When Ta₅MnRu₄ (space group P4/mmm) is calculated with r2SCAN, the total spin moment is 0.00 μB/formula unit.
We ran r²SCAN+rVV10 on Tl₃CdBr₂Cl₃ (space group C2/m) and found that its total spin moment is 0.00 μB/formula unit.
We ran r2SCAN on U₂NiC₂ (space group I4/mmm) and found that its total spin moment is 0.00 μB/formula unit.
We ran MGGAC on MnCo₂NiPt₄ (space group Fmm2) (remark: another spin order may be lower) and found that its total spin moment is 10.41 μB/formula unit.
We ran PBEsol on La3ZrO (space group Pm-3m) and found that its total spin moment is 0.00 μB/formula unit.
We ran r2SCAN on LiPbPuO₅ (space group C2/c) and found that its total spin moment is 0.00 μB/formula unit.
We ran r²SCAN+U on V₄Mo₂O₁₃ (space group P1) (remark: the magnetic order is undecided) and found that its total spin moment is 6.00 μB/formula unit.
We ran r²SCAN+U on CuPdO₂ (space group I4₁22) and found that its total spin moment is 0.00 μB/formula unit.
When In₇As₅S₃ (space group R3m) is calculated with r²SCAN+rVV10, the total spin moment is 0.00 μB/formula unit.
We ran r2SCAN on DyCuGa (space group C2/m) (remark: 4f moments left out) and found that its total spin moment is 0.00 μB/formula unit.
We ran r²SCAN+rVV10 on LaAgSi (space group I4₁md) and found that its total spin moment is 0.00 μB/formula unit.
We ran r2SCAN on FeCo₄ZnSi₂ (space group P4/mmm) and found that its total spin moment is 6.26 μB/formula unit.